At the r2SCAN+rVV10 level, FeVOF6 [Cmc21] shows a density of 3.20 g/cm³ and a cohesive energy of 4.74 eV/atom.
At the r2SCAN+rVV10 level, tetragonal NaNi$_2$P$_2$ [P4/mmm, No. 123] shows a density of 4.97 g/cm³, an energy above competing phases of 102 meV/atom, a cohesive energy of 4.09 eV/atom and a states at Fermi level of 0.36 per eV per atom.
At the r2SCAN+U level, rhombohedral Al$_2$MgMnO$_6$ [R3, No. 146] shows a density of 4.23 g/cm³ and an energy above competing phases of 41 meV/atom.
According to GGA-PBE, orthorhombic Al$_2$NiSc [Cmcm, No. 63] has a density of 4.08 g/cm³, an energy above competing phases of -50 meV/atom, a cohesive energy of 4.59 eV/atom and a states at Fermi level of 0.45 per eV per atom.
When As2O3 (arsenolite (cubic), Fd-3m) is measured, the density is 3.865 g/cm³ (298 K). When As2O3 (phase not stated) is measured, the cohesive energy is 4.16 eV per atom (heats of formation). According to GGA-PBE, As2O3 [P21/c] has a density of 3.47 g/cm³, an energy above competing phases of 7 meV/atom and a cohesive energy of 4.25 eV/atom.
According to r²SCAN, monoclinic O$_4$S$_2$Zn$_2$ [Cc, No. 9] has a density of 3.61 g/cm³ and a cohesive energy of 3.89 eV/atom.
At the r²SCAN level, hexagonal Al$_3$Cu$_2$Y [P6/mmm, No. 191] shows a density of 5.00 g/cm³, an energy above competing phases of -7 meV/atom, a cohesive energy of 4.26 eV/atom and a states at Fermi level of 0.25 per eV per atom.
According to r²SCAN, orthorhombic AuK$_2$Pt$_3$ [Cmcm, No. 63] has a density of 11.74 g/cm³, a cohesive energy of 3.91 eV/atom and a states at Fermi level of 0.51 per eV per atom.
At the r2SCAN+U level, trigonal Fe$_3$O$_7$TiTl [P312, No. 149] shows a density of 5.45 g/cm³.
At the GGA-PBE level, orthorhombic AlLi$_3$ [Cmcm, No. 63] (non-spin-polarized) shows a density of 1.18 g/cm³, a cohesive energy of 2.19 eV/atom and a states at Fermi level of 0.26 per eV per atom.
According to r²SCAN, tetragonal NbO$_4$Tb [I4$_1$/amd, No. 141] has a density of 5.95 g/cm³ and an energy above competing phases of 119 meV/atom.
At the r²SCAN level, hexagonal B$_2$CeIr$_3$ [P6/mmm, No. 191] shows a density of 15.04 g/cm³, a cohesive energy of 7.04 eV/atom and a states at Fermi level of 0.37 per eV per atom.
According to r²SCAN, LaNiSn [Pnma] has a density of 7.81 g/cm³, an energy above competing phases of 3 meV/atom, a cohesive energy of 4.60 eV/atom and a states at Fermi level of 0.69 per eV per atom.
In the lab, BiIS (paraelectric phase I, Pnma) shows a density of 6.6 g/cm³. At the r²SCAN level, orthorhombic BiIS [Pnma, No. 62] shows a density of 5.67 g/cm³, an energy above competing phases of 11 meV/atom and a cohesive energy of 2.64 eV/atom.
At the r²SCAN level, tetragonal SbYZr [I4/mmm, No. 139] shows a density of 6.57 g/cm³, a cohesive energy of 5.06 eV/atom and a states at Fermi level of 0.92 per eV per atom.
At the GGA-PBE level, monoclinic ordered Rb$_{0.5}$Na$_{0.5}$FeO$_2$ [Pc, No. 7] shows a density of 3.55 g/cm³ and a cohesive energy of 4.51 eV/atom.